Q: What does r2SCAN+rVV10 give for AuAt2Cl [Cm]?
A: The magnetic moment per atom is 0.00 μ_B/atom.

Task: estimate the HSE06+D3 result for MgIn2Se4 [R-3m].
Answer: magnetic moment per atom 0.00 μ_B/atom

Task: estimate the r2SCAN result for Au2 Ba1 Gd1 Ge2 [P-3m1, No. 164].
Answer: magnetic moment per atom 0.00 μ_B/atom

Q: What does r2SCAN give for Li5Mn3Sb4 [P-43m]?
A: The magnetic moment per atom is 1.17 μ_B/atom.

Task: estimate the r2SCAN result for Pd1 Pt2 Y1 [P4/mmm, No. 123].
Answer: magnetic moment per atom 0.00 μ_B/atom

Task: estimate the r2SCAN+D4 result for F6 H3 N1 [R-3, No. 148].
Answer: magnetic moment per atom 0.00 μ_B/atom

Task: estimate the PBE result for lanthanum(III) molybdate [C222, No. 21].
Answer: magnetic moment per atom 0.00 μ_B/atom

Q: What does r2SCAN give for Gd2CuO4 [I4/mmm]?
A: The magnetic moment per atom is 0.00 μ_B/atom.